First-principles data

r2SCAN+U gives orthorhombic MnV4O5 (Immm) a unit cell volume of 205.6 Å³ and a number of atoms in the cell of 20.

r²SCAN gives rhombohedral Na4Au3Al (R3m) a cell volume (hexagonal axes) of 470.9 Å³ and a number of formula units Z of 3.

HSE06 predicts that hexagonal LiTlBeF4 (P6_3) has a volume of the unit cell of 208.6 Å³ and a number of atoms in the cell of 14.

r²SCAN predicts that hexagonal Pd6Ge2As (P-62m) has a unit cell volume of 136.7 Å³ and a number of formula units Z of 1.

PBE+U predicts that rhombohedral iron trifluoride (R-3c) has a unit cell volume (hexagonal axes) of 341.0 Å³ and a number of formula units Z of 6.

SCAN predicts that WC-type zirconium monotelluride has a conventional cell volume of 47.91 Å³, a number of atoms in the cell of 2 and a volume per atom of 23.95 Å³.

PBE predicts that orthorhombic Sr2Si5N8 (Pmn2_1) has a unit cell volume of 372.0 Å³ and a number of formula units Z of 2.

Tersoff (force field) predicts that SiGe (Cm) has a cell volume of 425.4 Å³ and a number of atoms in the cell of 20.

r²SCAN predicts that tetragonal KCu2F5 (I4/mmm) has a unit cell volume of 209.3 Å³ and a number of formula units Z of 2.

RPBE predicts that hexagonal silicon dioxide (P6_222) has a volume of the unit cell of 127.5 Å³, a number of atoms in the cell of 9 and a volume per atom of 14.17 Å³.

r2SCAN+U predicts that TaMoO5 (C2/c) has a cell volume (Z = 4) of 339.4 Å³.

r²SCAN predicts that TiRuGe (P-62m) has a volume of the conventional unit cell (9 atoms) of 134.4 Å³ and a volume per atom of 14.93 Å³.